{"formula": "Ba3N2O12Si6", "sg": "P-3", "xc": "r²SCAN+rVV10", "conventional cell volume [Å³]": 312.8, "number of atoms in the cell": 23}
{"formula": "AsLi6Pd5", "sg": "C2/m", "xc": "DFT-r2SCAN", "unit cell volume [Å³]": 329.3, "number of atoms in the cell": 24, "volume per atom [Å³]": 13.72}
{"formula": "As2Br2MgSn3", "sg": "R-3m", "xc": "r²SCAN+rVV10", "cell volume V (hexagonal axes) [Å³]": 2545, "number of formula units Z": 12, "volume per atom [Å³]": 26.51}
{"formula": "CuAl2-type CuIn2", "sg": "I4/mcm", "xc": "DFT-HSE06", "conventional cell volume (Z = 4) [Å³]": 239.2}
{"formula": "Ni2P4Sr", "sg": "Fddd", "xc": "DFT-PBE", "cell volume [Å³]": 949.8, "number of formula units Z": 8}
{"formula": "Al2CoPd6", "sg": "Fmmm", "xc": "DFT-PBEsol", "unit cell volume (36 atoms) [Å³]": 498.9}
{"formula": "NiPdSn8", "sg": "C222", "xc": "DFT-PBEsol", "unit cell volume (Z = 2) [Å³]": 458.0}
{"formula": "Ga3InSb4Se4", "sg": "Cm", "xc": "HSE06+D3(BJ)", "volume of the conventional unit cell (24 atoms) [Å³]": 684.7}
{"formula": "MnPd5Si", "sg": "P4/mmm", "xc": "DFT-r2SCAN", "unit cell volume [Å³]": 105.1, "number of atoms in the cell": 7}
{"formula": "SnSi3O8", "sg": "P2/m", "xc": "DFT-PBEsol", "unit cell volume [Å³]": 106.5, "number of formula units Z": 1, "volume per atom [Å³]": 8.876}
{"formula": "Ge2IrNi2Ti", "sg": "P4mm", "xc": "r²SCAN+rVV10", "cell volume V [Å³]": 80.36, "number of atoms in the cell": 6, "volume per atom [Å³]": 13.39}
{"formula": "Ni4Sb3Te3", "sg": "Pm", "xc": "DFT-r2SCAN", "unit-cell volume (10 atoms) [Å³]": 216.4, "volume per atom [Å³]": 21.64}
{"formula": "Ga2STe2", "sg": "Cm", "xc": "DFT-PBEsol", "unit cell volume [Å³]": 279.6, "number of formula units Z": 2}
{"formula": "AgInSe4Zn2", "sg": "Pm", "xc": "vdW-DF-C09", "cell volume V [Å³]": 204.5, "number of atoms in the cell": 8, "volume per atom [Å³]": 25.56}
{"formula": "PdCu5", "sg": "P-62m", "xc": "HSE03", "unit-cell volume [Å³]": 75.59, "number of formula units Z": 1, "volume per atom [Å³]": 12.60}
{"formula": "CaMg6Sc", "sg": "P4/mmm", "xc": "DFT-r2SCAN", "unit cell volume (8 atoms) [Å³]": 198.9}
{"formula": "F6GaLiRb2", "sg": "R-3m", "xc": "DFT-r2SCAN", "conventional cell volume (hexagonal axes) [Å³]": 837.6, "number of atoms in the cell": 60}
{"formula": "boron monosulfide (BS)", "sg": "P-3m1", "xc": "DFT (LDA)", "volume of the conventional unit cell [Å³]": 52.90, "number of formula units Z": 2}
{"formula": "GaInS2", "sg": "R3m", "xc": "PET-MAD-S 1.6+D3(BJ) (machine-learned potential)", "unit cell volume (hexagonal axes) [Å³]": 284.7, "number of formula units Z": 3}
{"formula": "Ta2Zr", "sg": "I4/mmm", "xc": "DFT-PBEsol", "volume of the conventional unit cell [Å³]": 344.5, "number of formula units Z": 6}
{"formula": "Cu2MnO7Sr2Y", "sg": "Ima2", "xc": "r²SCAN+U", "unit cell volume [Å³]": 672.9, "number of atoms in the cell": 52, "volume per atom [Å³]": 12.94}
{"formula": "Al2AsSb", "sg": "R3m", "xc": "MACE-MPA-0 (machine-learned potential)", "volume of the conventional unit cell (hexagonal axes) [Å³]": 316.2, "number of formula units Z": 3}
{"formula": "Be3Sb2SiTe2", "sg": "P-4m2", "xc": "r²SCAN+rVV10", "unit-cell volume (8 atoms) [Å³]": 187.1}
{"formula": "CeOsSi2", "sg": "Cmcm", "xc": "DFT-PBE", "unit-cell volume [Å³]": 298.1, "number of formula units Z": 4}
{"formula": "AsK4PZn", "sg": "R3m", "xc": "DFT-PBE", "unit cell volume (hexagonal axes, Z = 3) [Å³]": 754.7, "volume per atom [Å³]": 35.94}
{"formula": "Ca2GaN5Zr2", "sg": "P3m1", "xc": "DFT-r2SCAN", "volume of the unit cell [Å³]": 129.7, "number of atoms in the cell": 10}
{"formula": "quaternary Heusler MnCoNiSn", "sg": "F-43m", "xc": "DFT-PBEsol", "unit cell volume (Z = 4) [Å³]": 209.9}
{"formula": "Li4TiMoO6", "sg": "C2", "xc": "r²SCAN+U", "cell volume (24 atoms) [Å³]": 220.1, "volume per atom [Å³]": 9.170}
{"formula": "Pt2Ru3", "sg": "P-3m1", "xc": "DFT-PBE", "volume of the unit cell (5 atoms) [Å³]": 82.64}
{"formula": "rhodium triantimonide (RhSb3)", "sg": "Im-3", "xc": "BEEF-vdW", "cell volume (Z = 8) [Å³]": 843.5}
{"formula": "AlCaLi2LuMgN4", "sg": "P21/c", "xc": "PBE0", "unit cell volume (40 atoms) [Å³]": 450.4, "volume per atom [Å³]": 11.26}
{"formula": "AsCaCu", "sg": "P-6m2", "xc": "DFT-PBEsol", "cell volume V [Å³]": 58.99, "number of atoms in the cell": 3}